First-principles data

At the DFT (r2SCAN) level, Nb3As2Te (P-6m2) shows a magnetic moment of 0.00 μB per formula unit.

At the DFT (r2SCAN) level, Ag₂Zn₂ThSiO₄(AsO₄)₂ (C2/c, no. 15) shows a magnetic moment of 0.00 μB per formula unit.

According to DFT-PBEsol, GdPb₃ (R-3m, no. 166) (remark: another spin order may be lower) has a magnetic moment of 6.79 μB/formula unit.

According to hybrid DFT (HSE06), Zn₃Ga₄Ge₃N₁₀ (P2₁, no. 4) has a magnetic moment of 0.00 μB/formula unit.

At the vdW-DF3-opt2 level, YInSe₃ (R3m, no. 160) shows a total spin moment of 0.00 μB per formula unit.

At the DFT (r2SCAN) level, Th₂Pb₂C (P-3m1, no. 164) shows a net moment of 0.00 μB/formula unit.

At the DFT (r2SCAN) level, AgCuCoSn (F-43m, no. 216) (remark: another spin order may be lower) shows a net moment m per formula unit of 1.62 μ_B.

According to DFT (r2SCAN), La2NiAl4Ge2 (I4/mmm) has a total spin moment per formula unit of 1.02 μB.

According to DFT (r2SCAN), Cs₃Ta₂As₄O₁₂Cl (P2₁/c, no. 14) has a total magnetic moment of 0.00 μB per formula unit.

At the DFT-PBEsol level, Ni4Te3SO4 (I4mm) shows a net moment of 0.21 μB/formula unit.

According to DFT (r2SCAN), Sm₄Ag₃Zn (P4/mmm, no. 123) (remark: 4f moments left out) has a magnetic moment of 0.00 μB per formula unit.

At the DFT (r2SCAN) level, Mg2O (R-3m) shows a net moment m per formula unit of 0.00 μ_B.

According to DFT (r2SCAN), Ba₃InRu₂O₉ (P-3m1, no. 164) has a magnetic moment of 0.00 μB/formula unit.

At the DFT (r2SCAN) level, AlCr₂TiN₄ (P3m1, no. 156) (remark: the magnetic order is undecided) shows a magnetic moment of 0.52 μB per formula unit.

According to rev-vdW-DF2, tin monoselenide (P6₃mc, no. 186) has a net magnetic moment of 0.00 μB per formula unit.

According to DFT (r2SCAN), V₁₅WP₆₄ (C2, no. 5) has a total spin moment per formula unit of 1.00 μB.